{"formula": "ordered CaS0.5Se0.5", "sg": "R3m, no. 160", "case": "constrained to the Sr2SSe lattice", "xc": "HSE06", "computed smallest direct gap [eV]": 3.314}
{"formula": "LiLa2AgO2S2", "sg": "P-4m2", "xc": "r2SCAN shifted to the HSE06 gap", "static refractive index n(0)": 2.32, "optical dielectric constant": 5.38, "real part of the complex refractive index at 589 nm": 2.42, "optical anisotropy Δn in the long-wavelength limit": 0.043, "Δn at 589 nm": 0.053, "reciprocal dispersive power": 17}
{"formula": "h-BN", "case": "pair made of a carbon-on-nitrogen substitution and a boron vacancy defect", "xc": "PBE0", "remark": "C_N–v_B(+2) can rearrange into a lower defect; C_N–v_B(+1) can rearrange into a lower defect; C_N–v_B can rearrange into a lower defect", "double donor level (2+/+) above Ev [eV]": 2.59}
{"formula": "Mn2FeZnC", "sg": "P4/mmm, no. 123", "xc": "r2SCAN", "shear modulus [GPa]": 75.4, "Young's modulus of elasticity [GPa]": 190, "Poisson's ratio": 0.26, "calculated density [g/cm^3]": 6.75, "B [GPa]": 134, "universal anisotropic index": 0.36}
{"formula": "Sr2ZnSbN", "sg": "P21/m", "xc": "r2SCAN+rVV10", "one-dimensional r.m.s. amplitude of vibration of strontium atoms at 0 K [Å]": 0.043, "one-dimensional r.m.s. amplitude of vibration of zinc atoms at 0 K [Å]": 0.045, "one-dimensional r.m.s. amplitude of vibration of antimony atoms at 0 K [Å]": 0.039, "one-dimensional r.m.s. amplitude of vibration of nitrogen atoms at 0 K [Å]": 0.065}
{"formula": "Ba4Pd", "sg": "I4/mmm, no. 139", "xc": "r2SCAN+rVV10", "exfoliation energy normalised by in-plane area [meV/Å^2]": 56.5, "E_exf per atom [meV per atom]": 459, "Fermi-level DOS of the isolated layer [per eV per atom]": 1.20, "Φ_monolayer [eV]": 2.35, "monolayer thickness between outermost atomic centers [Å]": 6.32}
{"formula": "Ti7Al6", "sg": "R-3m, no. 166", "xc": "r2SCAN", "L*": 80, "color coordinate a*": 1, "b* coordinate in CIELAB colour space": 5, "C* (CIELAB color)": 5}
{"formula": "4H-SiC", "sg": "P63mc", "case": "As on Si's site next to P on Si's site", "xc": "HSE06", "transition level (2+/0) above Ev [eV]": 2.81, "transition level (2+/0) below Ec [eV]": 0.33}
{"formula": "ordered GaP0.25As0.75", "sg": "Pm, no. 6", "case": "neutral phosphorus vacancy defect (site 1 of 2), 32-atom cell, μi = μi(pure element)", "xc": "BLYP", "remark": "doubtful: it includes the strain energy of another functional's geometry", "ΔEf [eV]": 2.32}
{"formula": "amorphous Si92Sc8 oxynitride with 40% N", "xc": "a learned potential", "mass density (ρ) [g/cm^3]": 2.730, "number density n [atoms/nm³]": 79.780, "average cation coordination number": 4.102}
{"formula": "MnCr2MoO8", "sg": "Cmmm, no. 65", "xc": "r2SCAN+U", "volume scaling exponent of the magnetic moment": 0.65, "B [GPa]": 229}
{"formula": "NiPd3O8", "sg": "C2/m, no. 12", "xc": "HSE06", "computed direct band gap [eV]": 1.34}
{"formula": "HgC4N2H4Cl2", "sg": "C2/m", "xc": "r2SCAN+rVV10", "exfoliation energy normalised by in-plane area [meV/Å^2]": 20.4, "E_exf per atom [meV per atom]": 45, "IE (monolayer) [eV]": 6.35}
{"formula": "Sc4IrAl12", "sg": "Im-3m, no. 229", "xc": "r2SCAN", "Sc 3d PDOS per atom integrated over occupied states": 2.1, "centroid of the occupied Sc 3d PDOS (EF = 0) [eV]": -1.95, "Ir 5d PDOS per atom integrated over occupied states": 8.3, "centroid of the occupied Ir 5d PDOS (EF = 0) [eV]": -3.52, "Al 3p PDOS per atom integrated over occupied states": 2.2, "centroid of the occupied Al 3p PDOS (EF = 0) [eV]": -3.53}
{"formula": "Ag2VGaO4", "sg": "C2/m, no. 12", "xc": "PBEsol+DMFT", "largest screened d-shell local moment in the paramagnetic phase [Bohr magnetons]": 1.864, "maximum short-time (τ = 0) d-shell moment [Bohr magnetons]": 2.128}
{"formula": "ordered Mg0.5Cd0.5Se", "sg": "P-4m2, no. 115", "xc": "r2SCAN+rVV10", "hole effective mass in the lightest direction [m_0]": 0.92, "effective hole mass mh* along the direction of largest mass [m_0]": 1.14, "energy separation between the VBM and the opposite-spin valence band edge [eV]": 0.00, "energy separation between the highest and second-highest valence bands at the VBM k-point [eV]": 0.00}
{"formula": "cubic SrF2", "sg": "Fm-3m, no. 225", "xc": "PET-OMat (a learned potential that was trained on PBE), at its own relaxed structure and not DFT's", "E_f [eV/atom]": -3.93, "measured": "formation enthalpy = -1215 kJ/mol, or -4.198 eV/atom (298 K)"}
{"formula": "ordered Ca0.25Sr0.75S", "sg": "P4/mmm, no. 123", "xc": "HSE06", "computed smallest direct gap [eV]": 3.398}
{"formula": "Sr2BiScO6", "sg": "P21/c", "xc": "r2SCAN's harmonic phonons, and in part a learned potential's expansion of a structure that it relaxed and DFT didn't", "zero-point renormalization of the band gap (r2SCAN phonons) [meV]": -622, "band-gap shift ΔEg at room temperature from the static-lattice value, using r2SCAN phonons [meV]": -775, "band-gap temperature coefficient dE_g/dT at about 300 K [meV/K]": -0.952}
{"formula": "Ce3CuGeS7", "sg": "P6_3, no. 173", "xc": "r2SCAN", "Ce 5d PDOS per atom integrated over occupied states": 1.7, "Ce 4f PDOS per atom integrated over occupied states": 1.2, "DOS-weighted average of E − E_VBM over occupied Ce 4f states [eV]": -0.25, "Cu 3d PDOS per atom integrated over occupied states": 9.7, "DOS-weighted average of E − E_VBM over occupied Cu 3d states [eV]": -2.56, "Ge 4s PDOS per atom integrated over occupied states": 1.2}
{"formula": "Li4SmTm3Te8", "sg": "R-3m, no. 166", "xc": "r2SCAN+rVV10", "electron mass m* in the basal (ab) plane [m_0]": 0.38, "effective electron mass in the c direction [m_0]": 0.54}
{"formula": "InAlCr2O6", "sg": "R3, no. 146", "case": "at a temperature of 300 K", "xc": "r2SCAN+U", "percentage ratio of third-order to harmonic forces under classical thermal sampling": 13, "four-phonon share of heat-carrying phonon scattering in per cent": 2, "Wigner coherence term as a percentage of total κL": 1}
{"formula": "Bi12Ti0.333Sn0.667O20", "sg": "I23, no. 197", "case": "statistically disordered mixed crystal", "xc": "HSE06", "computed VBM–CBM gap [eV]": 3.52}
{"formula": "Li(N2H4)(BH4)", "sg": "Cc, no. 9", "xc": "r2SCAN+rVV10", "energy above the convex hull [meV per atom]": 166, "cohesive energy (E_coh) [eV/atom]": 3.30, "calculated density [g/cm^3]": 0.96}